Simulation summary

When holes in YScW2N6 (C2/c) is calculated with r2SCAN + spin-orbit coupling, the Seebeck coefficient S at T = 900 K and doping concentration 1e+18 cm⁻³ is 726 μV/K, the Seebeck coefficient S at T = 900 K and doping concentration 1e+19 cm⁻³ is 528 μV/K, the Seebeck coefficient S at T = 900 K and doping concentration 1e+20 cm⁻³ is 332 μV/K and the Seebeck coefficient S at T = 900 K and doping concentration 1e+21 cm⁻³ is 155 μV/K.
When electrons in Bi2Ge2Te5 (R3m) is calculated with r2SCAN + spin-orbit coupling (remark: The undoped crystal's own electrons and holes change the coefficient by 10 μV/K or more up to 10²⁰ per cm³ at 300 K, up to 10²⁰ at 600 K and up to 10²¹ at 900 K, and the second set's often at heavier doping and lower temperature too. Those values, of which some even have their sign reversed, hang on the overlap, and on giving electrons and holes the same relaxation time. r2SCAN can close a real gap. HSE06 gives these bands no gap), the Seebeck coefficient S at T = 900 K and doping concentration 1e+18 cm⁻³ is -27 μV/K, the Seebeck coefficient S at T = 900 K and doping concentration 1e+19 cm⁻³ is -30 μV/K, the Seebeck coefficient S at T = 900 K and doping concentration 1e+20 cm⁻³ is -60 μV/K and the Seebeck coefficient S at T = 900 K and doping concentration 1e+21 cm⁻³ is -99 μV/K.
We ran r2SCAN + spin-orbit coupling on electrons in ZnBeSe2 (I-42d) and found that its Seebeck coefficient S at T = 900 K and doping concentration 1e+18 cm⁻³ is -596 μV/K, its Seebeck coefficient S at T = 900 K and doping concentration 1e+19 cm⁻³ is -401 μV/K, its Seebeck coefficient S at T = 900 K and doping concentration 1e+20 cm⁻³ is -224 μV/K and its Seebeck coefficient S at T = 900 K and doping concentration 1e+21 cm⁻³ is -109 μV/K.
When holes in RbCuO (I4/mmm, tetragonal) is calculated with r2SCAN + spin-orbit coupling (remark: The undoped crystal's own electrons and holes change the coefficient by 10 μV/K or more up to 10¹⁸ per cm³ at 900 K, and the second set's often at heavier doping and lower temperature too. Those values hang on the gap, and on giving electrons and holes the same relaxation time. r2SCAN usually makes a gap too narrow; The holes are so heavy that they may hop rather than move in bands, which the calculation assumes), the Seebeck coefficient S at T = 900 K and doping concentration 1e+18 cm⁻³ is 716 μV/K, the Seebeck coefficient S at T = 900 K and doping concentration 1e+19 cm⁻³ is 574 μV/K, the Seebeck coefficient S at T = 900 K and doping concentration 1e+20 cm⁻³ is 376 μV/K and the Seebeck coefficient S at T = 900 K and doping concentration 1e+21 cm⁻³ is 170 μV/K.
When holes in Ca4(CN2)N2 (Pnma, orthorhombic) is calculated with HSE06 + spin-orbit coupling, the Seebeck coefficient S at T = 900 K and doping concentration 1e+18 cm⁻³ is 794 μV/K, the Seebeck coefficient S at T = 900 K and doping concentration 1e+19 cm⁻³ is 595 μV/K, the Seebeck coefficient S at T = 900 K and doping concentration 1e+20 cm⁻³ is 397 μV/K and the Seebeck coefficient S at T = 900 K and doping concentration 1e+21 cm⁻³ is 199 μV/K.
We ran r2SCAN + spin-orbit coupling on electrons in PdSb2 (palladium diantimonide) (Pa-3, cubic) (remark: The undoped crystal's own electrons and holes change the coefficient by 10 μV/K or more up to 10²¹ per cm³ at 300 K, up to 10²¹ at 600 K and up to 10²¹ at 900 K, and the second set's often at heavier doping and lower temperature too. Those values, of which some even have their sign reversed, hang on the overlap, and on giving electrons and holes the same relaxation time. HSE06 gives these bands no gap) and found that its Seebeck coefficient S at T = 900 K and doping concentration 1e+18 cm⁻³ is 25 μV/K, its Seebeck coefficient S at T = 900 K and doping concentration 1e+19 cm⁻³ is 25 μV/K, its Seebeck coefficient S at T = 900 K and doping concentration 1e+20 cm⁻³ is 24 μV/K and its Seebeck coefficient S at T = 900 K and doping concentration 1e+21 cm⁻³ is 5 μV/K.
When electrons in CaScO(AsO4) (C2/c, monoclinic) is calculated with HSE06 + spin-orbit coupling, the Seebeck coefficient S at T = 900 K and doping concentration 1e+18 cm⁻³ is -546 μV/K, the Seebeck coefficient S at T = 900 K and doping concentration 1e+19 cm⁻³ is -350 μV/K and the Seebeck coefficient S at T = 900 K and doping concentration 1e+20 cm⁻³ is -166 μV/K.
When electrons in hexagonal cadmium(II) telluride is calculated with HSE06 + spin-orbit coupling, the Seebeck coefficient S at T = 900 K and doping concentration 1e+18 cm⁻³ is -351 μV/K and the Seebeck coefficient S at T = 900 K and doping concentration 1e+19 cm⁻³ is -170 μV/K.
When holes in Ba3As2P (P-62m) is calculated with r2SCAN + spin-orbit coupling (remark: The undoped crystal's own electrons and holes change the coefficient by 10 μV/K or more up to 10¹⁸ per cm³ at 600 K and up to 10²⁰ at 900 K, and the second set's often at heavier doping and lower temperature too. Those values, of which some even have their sign reversed, hang on the gap, and on giving electrons and holes the same relaxation time. r2SCAN usually makes a gap too narrow. HSE06 gives these bands a gap of 0.91 eV), the Seebeck coefficient S at T = 900 K and doping concentration 1e+18 cm⁻³ is -354 μV/K, the Seebeck coefficient S at T = 900 K and doping concentration 1e+19 cm⁻³ is -136 μV/K, the Seebeck coefficient S at T = 900 K and doping concentration 1e+20 cm⁻³ is 366 μV/K and the Seebeck coefficient S at T = 900 K and doping concentration 1e+21 cm⁻³ is 214 μV/K.
We ran HSE06 + spin-orbit coupling on electrons in Ba2P7Br (P21/m, monoclinic) and found that its Seebeck coefficient S at T = 900 K and doping concentration 1e+18 cm⁻³ is -687 μV/K, its Seebeck coefficient S at T = 900 K and doping concentration 1e+19 cm⁻³ is -489 μV/K, its Seebeck coefficient S at T = 900 K and doping concentration 1e+20 cm⁻³ is -294 μV/K and its Seebeck coefficient S at T = 900 K and doping concentration 1e+21 cm⁻³ is -120 μV/K.
When holes in Sr2AuSb (Fm-3m, cubic) is calculated with HSE06 + spin-orbit coupling, the Seebeck coefficient S at T = 900 K and doping concentration 1e+18 cm⁻³ is 212 μV/K, the Seebeck coefficient S at T = 900 K and doping concentration 1e+19 cm⁻³ is 412 μV/K, the Seebeck coefficient S at T = 900 K and doping concentration 1e+20 cm⁻³ is 249 μV/K and the Seebeck coefficient S at T = 900 K and doping concentration 1e+21 cm⁻³ is 107 μV/K.
When electrons in La2ZnTiO6 (P21/c) is calculated with HSE06 + spin-orbit coupling, the Seebeck coefficient S at T = 900 K and doping concentration 1e+18 cm⁻³ is -821 μV/K, the Seebeck coefficient S at T = 900 K and doping concentration 1e+19 cm⁻³ is -622 μV/K, the Seebeck coefficient S at T = 900 K and doping concentration 1e+20 cm⁻³ is -424 μV/K and the Seebeck coefficient S at T = 900 K and doping concentration 1e+21 cm⁻³ is -228 μV/K.
We ran r2SCAN + spin-orbit coupling on holes in Cd5ZnO6 (C2/m, monoclinic) (remark: The undoped crystal's own electrons and holes change the coefficient by 10 μV/K or more up to 10¹⁹ per cm³ at 300 K, up to 10²⁰ at 600 K and up to 10²⁰ at 900 K, and the second set's often at heavier doping and lower temperature too. Those values, of which some even have their sign reversed, hang on the gap, and on giving electrons and holes the same relaxation time. r2SCAN usually makes a gap too narrow. HSE06 gives these bands a gap of 1.02 eV) and found that its Seebeck coefficient S at T = 900 K and doping concentration 1e+18 cm⁻³ is -58 μV/K, its Seebeck coefficient S at T = 900 K and doping concentration 1e+19 cm⁻³ is -40 μV/K, its Seebeck coefficient S at T = 900 K and doping concentration 1e+20 cm⁻³ is 177 μV/K and its Seebeck coefficient S at T = 900 K and doping concentration 1e+21 cm⁻³ is 265 μV/K.
When electrons in Ag2TiTeO6 (R3, rhombohedral) is calculated with HSE06 + spin-orbit coupling, the Seebeck coefficient S at T = 900 K and doping concentration 1e+18 cm⁻³ is -575 μV/K, the Seebeck coefficient S at T = 900 K and doping concentration 1e+19 cm⁻³ is -379 μV/K, the Seebeck coefficient S at T = 900 K and doping concentration 1e+20 cm⁻³ is -198 μV/K and the Seebeck coefficient S at T = 900 K and doping concentration 1e+21 cm⁻³ is -64 μV/K.
We ran HSE06 + spin-orbit coupling on holes in Ba3Ir(CN)3 (P63/m, hexagonal) and found that its Seebeck coefficient S at T = 900 K and doping concentration 1e+18 cm⁻³ is 610 μV/K, its Seebeck coefficient S at T = 900 K and doping concentration 1e+19 cm⁻³ is 556 μV/K, its Seebeck coefficient S at T = 900 K and doping concentration 1e+20 cm⁻³ is 359 μV/K and its Seebeck coefficient S at T = 900 K and doping concentration 1e+21 cm⁻³ is 155 μV/K.
When electrons in Sr2CaMoO6 (P21/c) is calculated with r2SCAN + spin-orbit coupling, the Seebeck coefficient S at T = 900 K and doping concentration 1e+18 cm⁻³ is -766 μV/K, the Seebeck coefficient S at T = 900 K and doping concentration 1e+19 cm⁻³ is -568 μV/K, the Seebeck coefficient S at T = 900 K and doping concentration 1e+20 cm⁻³ is -371 μV/K and the Seebeck coefficient S at T = 900 K and doping concentration 1e+21 cm⁻³ is -181 μV/K.
When holes in β-dirubidium oxalate is calculated with r2SCAN + spin-orbit coupling (remark: The holes are so heavy that they may hop rather than move in bands, which the calculation assumes), the Seebeck coefficient S at T = 900 K and doping concentration 1e+18 cm⁻³ is 841 μV/K, the Seebeck coefficient S at T = 900 K and doping concentration 1e+19 cm⁻³ is 642 μV/K, the Seebeck coefficient S at T = 900 K and doping concentration 1e+20 cm⁻³ is 444 μV/K and the Seebeck coefficient S at T = 900 K and doping concentration 1e+21 cm⁻³ is 245 μV/K.
When electrons in K6Si2O7 (P21/c) is calculated with r2SCAN + spin-orbit coupling, the Seebeck coefficient S at T = 900 K and doping concentration 1e+18 cm⁻³ is -545 μV/K, the Seebeck coefficient S at T = 900 K and doping concentration 1e+19 cm⁻³ is -348 μV/K and the Seebeck coefficient S at T = 900 K and doping concentration 1e+20 cm⁻³ is -165 μV/K.
We ran r2SCAN + spin-orbit coupling on electrons in BaHf(PO4)2 (P-3m1, trigonal) and found that its Seebeck coefficient S at T = 900 K and doping concentration 1e+18 cm⁻³ is -620 μV/K, its Seebeck coefficient S at T = 900 K and doping concentration 1e+19 cm⁻³ is -422 μV/K, its Seebeck coefficient S at T = 900 K and doping concentration 1e+20 cm⁻³ is -230 μV/K and its Seebeck coefficient S at T = 900 K and doping concentration 1e+21 cm⁻³ is -73 μV/K.
We ran HSE06 + spin-orbit coupling on holes in YAsTe (Pnma, orthorhombic) and found that its Seebeck coefficient S at T = 900 K and doping concentration 1e+18 cm⁻³ is -42 μV/K, its Seebeck coefficient S at T = 900 K and doping concentration 1e+19 cm⁻³ is -41 μV/K and its Seebeck coefficient S at T = 900 K and doping concentration 1e+20 cm⁻³ is -36 μV/K.
We ran r2SCAN + spin-orbit coupling on holes in Ag2Ga2TeS3 (C2, monoclinic) and found that its Seebeck coefficient S at T = 900 K and doping concentration 1e+18 cm⁻³ is 765 μV/K, its Seebeck coefficient S at T = 900 K and doping concentration 1e+19 cm⁻³ is 575 μV/K, its Seebeck coefficient S at T = 900 K and doping concentration 1e+20 cm⁻³ is 378 μV/K and its Seebeck coefficient S at T = 900 K and doping concentration 1e+21 cm⁻³ is 192 μV/K.
When electrons in CrP2 (chromium diphosphide) (C2/m, monoclinic) is calculated with HSE06 + spin-orbit coupling, the Seebeck coefficient S at T = 900 K and doping concentration 1e+18 cm⁻³ is 28 μV/K, the Seebeck coefficient S at T = 900 K and doping concentration 1e+19 cm⁻³ is 28 μV/K, the Seebeck coefficient S at T = 900 K and doping concentration 1e+20 cm⁻³ is 27 μV/K and the Seebeck coefficient S at T = 900 K and doping concentration 1e+21 cm⁻³ is 7 μV/K.
We ran r2SCAN + spin-orbit coupling on electrons in CsSn2Cl5 (I4/mcm, tetragonal) and found that its Seebeck coefficient S at T = 900 K and doping concentration 1e+18 cm⁻³ is -687 μV/K, its Seebeck coefficient S at T = 900 K and doping concentration 1e+19 cm⁻³ is -489 μV/K, its Seebeck coefficient S at T = 900 K and doping concentration 1e+20 cm⁻³ is -298 μV/K and its Seebeck coefficient S at T = 900 K and doping concentration 1e+21 cm⁻³ is -140 μV/K.
We ran r2SCAN + spin-orbit coupling on holes in SrHfF6 (P21/c) (remark: The holes are so heavy that they may hop rather than move in bands, which the calculation assumes) and found that its Seebeck coefficient S at T = 900 K and doping concentration 1e+18 cm⁻³ is 928 μV/K, its Seebeck coefficient S at T = 900 K and doping concentration 1e+19 cm⁻³ is 730 μV/K, its Seebeck coefficient S at T = 900 K and doping concentration 1e+20 cm⁻³ is 532 μV/K and its Seebeck coefficient S at T = 900 K and doping concentration 1e+21 cm⁻³ is 333 μV/K.
When electrons in Ba3Nb2O2(PO4)4 (P-1) is calculated with HSE06 + spin-orbit coupling (remark: The electrons are so heavy that they may hop rather than move in bands, which the calculation assumes), the Seebeck coefficient S at T = 900 K and doping concentration 1e+18 cm⁻³ is -781 μV/K, the Seebeck coefficient S at T = 900 K and doping concentration 1e+19 cm⁻³ is -583 μV/K, the Seebeck coefficient S at T = 900 K and doping concentration 1e+20 cm⁻³ is -384 μV/K and the Seebeck coefficient S at T = 900 K and doping concentration 1e+21 cm⁻³ is -177 μV/K.
When electrons in BaMgSiS4 (P21/m) is calculated with HSE06 + spin-orbit coupling, the Seebeck coefficient S at T = 900 K and doping concentration 1e+18 cm⁻³ is -746 μV/K, the Seebeck coefficient S at T = 900 K and doping concentration 1e+19 cm⁻³ is -548 μV/K, the Seebeck coefficient S at T = 900 K and doping concentration 1e+20 cm⁻³ is -350 μV/K and the Seebeck coefficient S at T = 900 K and doping concentration 1e+21 cm⁻³ is -159 μV/K.
When electrons in AgGeNbO5 (C2/c, monoclinic) is calculated with r2SCAN + spin-orbit coupling, the Seebeck coefficient S at T = 900 K and doping concentration 1e+18 cm⁻³ is -728 μV/K, the Seebeck coefficient S at T = 900 K and doping concentration 1e+19 cm⁻³ is -530 μV/K, the Seebeck coefficient S at T = 900 K and doping concentration 1e+20 cm⁻³ is -336 μV/K and the Seebeck coefficient S at T = 900 K and doping concentration 1e+21 cm⁻³ is -160 μV/K.
We ran r2SCAN + spin-orbit coupling on electrons in InSbS3 (Pnma, orthorhombic) and found that its Seebeck coefficient S at T = 900 K and doping concentration 1e+18 cm⁻³ is -595 μV/K, its Seebeck coefficient S at T = 900 K and doping concentration 1e+19 cm⁻³ is -397 μV/K, its Seebeck coefficient S at T = 900 K and doping concentration 1e+20 cm⁻³ is -207 μV/K and its Seebeck coefficient S at T = 900 K and doping concentration 1e+21 cm⁻³ is -78 μV/K.
We ran HSE06 hybrid DFT on electrons in CsDyS2 (R-3m, rhombohedral) and found that its Seebeck coefficient S at T = 900 K and doping concentration 1e+18 cm⁻³ is -653 μV/K, its Seebeck coefficient S at T = 900 K and doping concentration 1e+19 cm⁻³ is -455 μV/K, its Seebeck coefficient S at T = 900 K and doping concentration 1e+20 cm⁻³ is -261 μV/K and its Seebeck coefficient S at T = 900 K and doping concentration 1e+21 cm⁻³ is -99 μV/K.
When holes in Mg2ZnTe3 (Cc) is calculated with r2SCAN + spin-orbit coupling, the Seebeck coefficient S at T = 900 K and doping concentration 1e+18 cm⁻³ is 670 μV/K, the Seebeck coefficient S at T = 900 K and doping concentration 1e+19 cm⁻³ is 472 μV/K, the Seebeck coefficient S at T = 900 K and doping concentration 1e+20 cm⁻³ is 278 μV/K and the Seebeck coefficient S at T = 900 K and doping concentration 1e+21 cm⁻³ is 108 μV/K.
We ran HSE06 + spin-orbit coupling on electrons in Al2Ge2O7 (P21/c, monoclinic) and found that its Seebeck coefficient S at T = 900 K and doping concentration 1e+18 cm⁻³ is -517 μV/K, its Seebeck coefficient S at T = 900 K and doping concentration 1e+19 cm⁻³ is -321 μV/K and its Seebeck coefficient S at T = 900 K and doping concentration 1e+20 cm⁻³ is -143 μV/K.
When holes in ω-tungsten diboride is calculated with r2SCAN + spin-orbit coupling (remark: The undoped crystal's own electrons and holes change the coefficient by 10 μV/K or more up to 10²¹ per cm³ at 300 K, up to 10²¹ at 600 K and up to 10²¹ at 900 K, and the second set's often at heavier doping and lower temperature too. Those values, of which some even have their sign reversed, hang on the overlap, and on giving electrons and holes the same relaxation time. r2SCAN can close a real gap), the Seebeck coefficient S at T = 900 K and doping concentration 1e+18 cm⁻³ is -7 μV/K, the Seebeck coefficient S at T = 900 K and doping concentration 1e+19 cm⁻³ is -7 μV/K, the Seebeck coefficient S at T = 900 K and doping concentration 1e+20 cm⁻³ is -7 μV/K and the Seebeck coefficient S at T = 900 K and doping concentration 1e+21 cm⁻³ is -7 μV/K.